Nb(S₂)(P₂S₆) (Cmce), (001) surface plane, S termination above 2 S / r2SCAN+rVV10 / cleavage energy Ecl 12.1 meV/Å² / azimuthally averaged tensile surface stress 0.0 N/m
Ge2Sb2S5 (P-3m1), (0001) surface, ending in S over Ge / r2SCAN+rVV10 / cleavage energy Ecl 17.6 meV/Å² / azimuthally averaged tensile surface stress 0.2 N/m
mackinawite (FeS) (P4/nmm), (001) surface plane, S termination above 2 Fe / r2SCAN+rVV10 / cleavage energy Ecl 22.9 meV/Å² / azimuthally averaged tensile surface stress 0.2 N/m
Fe(SO₄)₂ (C2/m), (001) surface plane, O termination above S / r2SCAN+rVV10 (remark: The electron affinity lies outside the usual range, so it may be wrong) / cleavage energy Ecl 18.9 meV/Å² / azimuthally averaged tensile surface stress 0.5 N/m